DFT results

According to M08-HX, TiSi3C4 (space group P3m1) (uniaxial ε_[1-100] = +2.4%, ε_⊥ = 0) has a calculated band gap of 3.7 eV.

At the r2SCAN meta-GGA level, GaAu6Ag2Sb (space group C2) shows a calculated band gap of 0.0 eV.

According to optB88-vdW, Ti2Ta2SSe7 (space group P3m1) (on the lattice of Hf2Ta2SSe7) has a calculated band gap of 0.0 eV.

At the GW (G₀W₀@HSE06) level, K8Pb2O9 (space group P1) shows a calculated band gap of 4.3 eV.

According to HSE06 hybrid DFT, MgTbTlBr6 (space group P-31c) (remark: 4f levels left out) has a calculated band gap of 4.5 eV.

According to DFT (PBEsol), Sc2Co2MnCuGe4 (space group C222) has a calculated band gap of 0.0 eV.

At the HSE06 hybrid DFT level, IrAcBa2O6 (space group C2/m) shows a calculated band gap of 1.4 eV.

Measurements on Ga0.5In0.5As (alloy, F-43m) find a band gap of 0.72 eV (polycrystal, 300 K, direct, n = 5e16 to 2.5e18 cm-3, photoconductivity). At the r2SCAN meta-GGA level, CuAu-I ordered GaInAs2 shows a calculated band gap of 0.3 eV.

At the HSE06 hybrid DFT level, GaCdAgTe3 (space group Cc) shows a calculated band gap of 1.0 eV.

According to HSE06 hybrid DFT, Cu3Sb (space group Fm-3m) has a calculated band gap of 0.0 eV.

According to HSE06 hybrid DFT, Ni7Pt3 (space group Pmm2) has a calculated band gap of 0.0 eV.

According to HSE06 hybrid DFT, CrNiP2 (space group Pmc21) has a calculated band gap of 0.0 eV.

According to r2SCAN meta-GGA, FeLu2C4 (space group Ibam) has a calculated band gap of 0.0 eV.

According to r2SCAN+U, Mo2FeCsO8 (space group P-3m1) has a calculated band gap of 2.9 eV.

According to DFT (PBEsol), InAgZn (space group P4/nmm) has a calculated band gap of 0.0 eV.

According to HSE06 hybrid DFT, Al3CuSc2 (space group R-3m) has a calculated band gap of 0.0 eV.

According to HSE06 hybrid DFT, MgZrPdHg (space group F-43m) has a calculated band gap of 0.0 eV.

According to HSE06 hybrid DFT, KPuP2O8 (space group C2/m) has a calculated band gap of 2.1 eV.

According to r2SCAN+rVV10, C14H18O2 (space group P-1) has a calculated band gap of 3.8 eV.

According to HSE06 hybrid DFT, KTiBr4 (space group P-1) has a calculated band gap of 2.9 eV.

According to HSE06 hybrid DFT, AmSc2Ra3O9 (space group P-3m1) has a calculated band gap of 1.6 eV.

According to r2SCAN+SOC, Cu2GeTe3 (space group Imm2) (under biaxial strain of -1% in the (010) plane) has a calculated band gap of 0.0 eV.

According to HSE06 hybrid DFT, NaAtO2F2 (space group Cmcm) has a calculated band gap of 5.1 eV.

According to r2SCAN50, Mg5SeTe4 (space group I-4m2) has a calculated band gap of 5.4 eV.

At the r2SCAN meta-GGA level, Ti4FeS8 (space group C2/m) shows a calculated band gap of 0.0 eV.

According to GW (G₀W₀@r2SCAN), SnNa4O4 (space group P-1) has a calculated band gap of 4.9 eV.

According to r2SCAN meta-GGA, TlGeTaS5 (space group P-1) has a calculated band gap of 1.0 eV.

According to evGW0, GaBa2SbO6 (space group Fm-3m) has a calculated band gap of 2.8 eV.

According to DD-RSH-CAM with spin-orbit coupling, ZnMgLi5As3 (space group P3m1) has a calculated band gap of 1.6 eV.

Measurements on GeSe2 (amorphous, glass) find an optical gap of 2.24 eV (approximate). At the HSE06 hybrid DFT level, GeSe2 (space group P41212) shows a calculated band gap of 2.0 eV.

According to HSEsol, Ta4Cr (space group I4/m) has a calculated band gap of 0.0 eV.

At the HSE06+D3 level, YTe7S16 (space group R-3m) shows a calculated band gap of 0.0 eV.